| crystal | space group | system | theory | cleavage energy [J/m2] |
|---|---|---|---|---|
| monoclinic ScBiSb2Se6 | Cm, no. 8 | nanosheet, 2 ML | DFT (LDA) | 0.3 |
| rhombohedral ZnIn2S4 | R3m, no. 160 | nanosheet, 2 ML | rVV10 | 0.6 |
| tetragonal PH4Br | P4/nmm, no. 129 | nanosheet, number of layers: 1 | rVV10 | 0.6 |
| trigonal LaPtI | P-3m1, no. 164 | nanosheet, 2 ML | rVV10 | 0.3 |
| PtSSe | R-3m | sheet, 4 layers | r2SCAN+D3(BJ) | 0.5 |
| monoclinic ScSbSe2Te | Cm, no. 8 | nanosheet, 3 ML | PET-OMat-S+D3(BJ) (machine-learned potential) | 0.4 |
| rhombohedral In2S2Se | R-3m, no. 166 | nanosheet, number of layers: 1 | MACE-MPA-0+D3(BJ) (machine-learned potential) | 0.4 |
| NbCoTe2 | Cmce | sheet, 2 layers | rVV10 | 0.5 |